DFT results

We ran rVV10 on titanium triselenide (TiSe<sub>3</sub>) (space group P2<sub>1</sub>/m, No. 11) and found that its conventional cell volume is 179.8 Å³ and its number of atoms in the cell is 8.
We ran r2SCAN on CdGa4Bi4S (space group R3m) and found that its conventional cell volume (hexagonal axes, Z = 3) is 921.9 Å³.
We ran r2SCAN on Sn<sub>4</sub>Co<sub>3</sub>Sc<sub>9</sub> (space group Pm-3m, No. 221) and found that its conventional cell volume is 324.0 Å³ and its number of formula units Z is 1.
When Au<sub>3</sub>Rb<sub>2</sub>Sb<sub>4</sub> (space group C2/m, No. 12) is calculated with r2SCAN, the conventional cell volume is 612.2 Å³ and the number of formula units Z is 2.
When hexagonal germanium selenide is calculated with r2SCAN+rVV10, the conventional cell volume is 189.7 Å³ and the number of atoms in the cell is 8.
When beta-NiZn (space group Pm-3m) is calculated with r2SCAN, the conventional cell volume is 23.24 Å³ and the number of atoms in the cell is 2.
We ran r2SCAN+D3(BJ) on Pt<sub>3</sub>TiSSe<sub>7</sub> (space group Pm, No. 6) and found that its conventional cell volume is 256.7 Å³ and its number of formula units Z is 1.
We ran PBEsol on GeSb<sub>2</sub>Se<sub>4</sub> (space group I-4m2, No. 119) and found that its conventional cell volume is 355.4 Å³ and its number of formula units Z is 2.
We ran r2SCAN on GaSc<sub>2</sub>YC (space group P4/mmm, No. 123) and found that its conventional cell volume (5 atoms) is 97.65 Å³.
When Si<sub>4</sub>O<sub>8</sub>Se (space group P1, No. 1) is calculated with r2SCAN, the conventional cell volume is 613.9 Å³, the number of atoms in the cell is 39 and the volume per atom is 15.74 Å³.
When Sr<sub>3</sub>BaTe<sub>2</sub>Br<sub>4</sub> (space group Pm, No. 6) is calculated with HSE06+D3(BJ), the conventional cell volume is 362.4 Å³, the number of formula units Z is 1 and the volume per atom is 36.24 Å³.
When MgLuZn (space group P-62m) is calculated with HSE06, the conventional cell volume (9 atoms) is 198.1 Å³.
We ran optB88-vdW on PbGe<sub>4</sub>Se<sub>3</sub>Te<sub>2</sub> (space group R3m, No. 160) and found that its conventional cell volume (hexagonal axes, 30 atoms) is 839.0 Å³.
We ran MACE-MPA-0 (machine-learned potential) on Hf<sub>2</sub>CN (space group P4/mmm, No. 123) and found that its conventional cell volume is 47.70 Å³ and its number of formula units Z is 1.
When C<sub>7</sub>H<sub>6</sub>FN<sub>3</sub>O<sub>4</sub>S<sub>2</sub> (space group P1, No. 1) is calculated with r2SCAN+D3(BJ), the conventional cell volume is 251.6 Å³ and the number of atoms in the cell is 23.
When Sn<sub>2</sub>BaP<sub>2</sub> (space group R-3m, No. 166) is calculated with r2SCAN+rVV10, the conventional cell volume (hexagonal axes, 15 atoms) is 410.4 Å³ and the volume per atom is 27.36 Å³.
We ran r2SCANh on CsBa2SnS4Cl (space group P21/c) and found that its conventional cell volume (Z = 4) is 1129 Å³ and its volume per atom is 31.37 Å³.
When GaLaSi (space group I4<sub>1</sub>md, No. 109) is calculated with PBEsol, the conventional cell volume is 259.7 Å³, the number of formula units Z is 4 and the volume per atom is 21.64 Å³.
When In<sub>4</sub>HgSr<sub>6</sub> (space group P4/mmm, No. 123) is calculated with PBE, the conventional cell volume is 402.6 Å³ and the number of atoms in the cell is 11.
When CuPt-ordered In<sub>2</sub>PAs is calculated with PBEsol, the conventional cell volume (hexagonal axes) is 319.6 Å³, the number of formula units Z is 3 and the volume per atom is 26.63 Å³.
When Au2AgCu (space group P4/mmm) is calculated with r2SCAN, the conventional cell volume is 63.80 Å³ and the number of formula units Z is 1.
When AlB2-type zirconium diboride is calculated with r2SCAN, the conventional cell volume is 30.85 Å³ and the number of atoms in the cell is 3.
When zircon-type lutetium orthovanadate (space group I4<sub>1</sub>/amd, No. 141) is calculated with optB88-vdW, the conventional cell volume (Z = 4) is 311.3 Å³.
When Hf4Zr2VSb2 (space group Amm2) is calculated with OFR2, the conventional cell volume is 375.6 Å³, the number of formula units Z is 2 and the volume per atom is 20.87 Å³.